DFT results

Within HSE06+SOC, the InxGa1−xAs (x = 0.4375)–In0.1875Al0.8125As0.75Sb0.25 heterointerface on In0.9125Al0.0875As(001) is found to have an electron barrier from the first layer into the second of 0.930 eV, a hole barrier from the first layer into the second of 0.195 eV, a calculated first layer's gap of 0.262 eV and a calculated second layer's gap of 1.39 eV.